Calculated properties

Crystal  Space group  Functional  Cell volume [Å³]  Number of formula units Z
TlAgCdSe2  Pnma  r2SCAN+rVV10  509.4  4